revPBE+D3(BJ) predicts that rock-salt lanthanum monoarsenide has a cell volume V of 227.2 Å³ and a number of formula units Z of 4.
DFT (PBEsol) gives Pr₂Rh₂Cu (Cmce) a cell volume (20 atoms) of 405.4 Å³ and a volume per atom of 20.27 Å³.
DFT (PBEsol) predicts that La₂ScSi₂ (Immm) has a cell volume (10 atoms) of 245.8 Å³.
MACE-MPA-0 (machine-learned potential) predicts that CuRhAl₂ (P4/mmm) has a volume of the unit cell of 53.37 Å³ and a number of formula units Z of 1.
r²SCAN+rVV10 gives elpasolite caesium silver bismuth chloride a volume of the unit cell of 1232 Å³ and a number of formula units Z of 4.
vdW-DF-cx predicts that HfW₂GeO₈ (Immm) has a unit cell volume (24 atoms) of 267.5 Å³ and a volume per atom of 11.15 Å³.
rev-vdW-DF2 predicts that NbPtSe₂Te₂ (P2/m) has a volume of the unit cell of 151.2 Å³ and a number of formula units Z of 1.
MS-PBEl predicts that Cs₂H₂Te (C2/c) has a cell volume V (20 atoms) of 769.0 Å³.
EAM (force field) gives WPdNi₄ (F-43m) a cell volume V of 300.0 Å³ and a number of atoms in the cell of 24.
TM predicts that NiAl₆ (R-3) has a unit-cell volume (hexagonal axes) of 305.9 Å³ and a number of formula units Z of 3.
PET-OMat-S (machine-learned potential) predicts that NaFeP₂S₇ (C2) has a unit cell volume of 542.5 Å³ and a number of formula units Z of 2.
PET-OMat-S (machine-learned potential) gives Mn3CoPd2 (P4/mmm) a volume of the unit cell (Z = 1) of 84.03 Å³.
r²SCAN+U+rVV10 predicts that RbTl2MnCl5 (I4/mcm) has a unit cell volume of 1017 Å³, a number of formula units Z of 4 and a volume per atom of 28.26 Å³.
DFT (r2SCAN) predicts that β-ZnP2 (P21/c) has a volume of the conventional unit cell of 470.9 Å³, a number of atoms in the cell of 24 and a volume per atom of 19.62 Å³.
r²SCAN+D3(BJ) gives Ga₄TeSe₂S (Pm) a unit-cell volume of 204.4 Å³ and a number of formula units Z of 1.
rMS-RPBEl gives Sn₂GeSi₉ (P3m1) a unit-cell volume (12 atoms) of 272.9 Å³.
HSE12 predicts that Cd₃Pt₄In (I4/mmm) has a cell volume (Z = 2) of 273.4 Å³ and a volume per atom of 17.09 Å³.
LDA+SOC gives Ru₄RhAg (P-6m2) a volume of the unit cell (Z = 1) of 81.73 Å³ and a volume per atom of 13.62 Å³.
PET-OMat-S+D3(BJ) (machine-learned potential) gives Lu₂CdS₄ (Fd-3m) a unit cell volume (56 atoms) of 1329 Å³.
PET-OMat-S (machine-learned potential) predicts that ZrHfC₂ (P-6m2) has a unit cell volume (4 atoms) of 51.28 Å³.
DFT (r2SCAN) gives HCoSe₂ (Cmcm) a unit cell volume of 262.8 Å³ and a number of formula units Z of 4.
DFT (PBE) gives Sn₂Pb₃Si₃ (R3m) a unit-cell volume (hexagonal axes, Z = 3) of 711.6 Å³.
AM05 gives WCo₂Pt (P4/mmm) a cell volume (4 atoms) of 49.89 Å³ and a volume per atom of 12.47 Å³.
MACE-MPA-0 (machine-learned potential) gives Sc₂Hf₂O₇ (C2/m) a unit cell volume of 327.0 Å³ and a number of atoms in the cell of 22.
r²SCAN+D3(BJ) predicts that SO2Cl2 (Fdd2) has a cell volume (40 atoms) of 827.0 Å³.
r²SCAN+SOC gives Ta2Zr4C3 (P3m1) a volume of the conventional unit cell (Z = 1) of 143.7 Å³.
MS-PBEl gives ZrRh8 (I4/mmm) a volume of the unit cell of 259.0 Å³, a number of atoms in the cell of 18 and a volume per atom of 14.39 Å³.
MS-PBEl predicts that Pb₄S₃Se (Pmmm) has a cell volume V of 221.1 Å³ and a number of formula units Z of 1.
DFT (r2SCAN) gives TaSCl (R3m) a conventional cell volume (hexagonal axes) of 751.3 Å³ and a number of formula units Z of 12.
MACE-MPA-0 (machine-learned potential) predicts that KBiTi₂O₆ (Fm-3m) has a volume of the unit cell of 481.9 Å³, a number of formula units Z of 4 and a volume per atom of 12.05 Å³.
r²SCAN+rVV10 predicts that KHg₂AlBr₄ (P1) has a volume of the conventional unit cell of 269.0 Å³ and a number of formula units Z of 1.
r²SCAN+rVV10 gives Se6BrCl2 (Cm) a conventional cell volume of 954.7 Å³, a number of formula units Z of 4 and a volume per atom of 26.52 Å³.